| Compound | Symmetry | Case | Functional | Remark | Result |
|---|---|---|---|---|---|
| rhombohedral BaTiO3 | R3m | Ta_Ti | HSE06 | further charges may be stable | zero phonon line (hole capture at charge 0) 3.37 eV; relaxation energy (hole capture at charge 0) 0.84 eV; mean phonon energy (hole capture at charge 0) 78 meV; lower bound on the Huang Rhys factor (hole capture at charge 0) 10.7; classical barrier to nonradiative capture (hole capture at charge 0) 1.92 eV; emission peak if radiative (hole capture at charge 0) 2.54 eV |
| monoclinic ZrO2 | P2_1/c | B_Zr | DD-RSH-CAM | - | zero phonon line (electron capture at charge 0) 4.52 eV; relaxation energy (electron capture at charge 0) 1.55 eV; mean phonon energy (electron capture at charge 0) 61 meV; lower bound on the Huang Rhys factor (electron capture at charge 0) 25.4; classical barrier to nonradiative capture (electron capture at charge 0) 1.41 eV; emission peak if radiative (electron capture at charge 0) 2.96 eV |
| NaCa2IO6 | P21/c | interstitial O | r2SCAN with HSE06 band edges | - | zero phonon line (electron capture at charge +1) 3.49 eV; relaxation energy (electron capture at charge +1) 1.08 eV; mean phonon energy (electron capture at charge +1) 66 meV; lower bound on the Huang Rhys factor (electron capture at charge +1) 16.3; classical barrier to nonradiative capture (electron capture at charge +1) 1.35 eV; emission peak if radiative (electron capture at charge +1) 2.41 eV |
| PbTeO3 | P4_1 | Pb_i | r2SCAN with HSE06 band edges | further charges may be stable | zero phonon line (electron capture at charge +4) 2.48 eV; relaxation energy (electron capture at charge +4) 1.17 eV; mean phonon energy (electron capture at charge +4) 54 meV; classical barrier to nonradiative capture (electron capture at charge +4) 0.37 eV; emission peak if radiative (electron capture at charge +4) 1.31 eV; emission width at 300 K (electron capture at charge +4) 0.67 eV |